Computed values

Within GAM, TiVC (P21/m) is found to have a volume of the unit cell (6 atoms) of 70.41 Å³.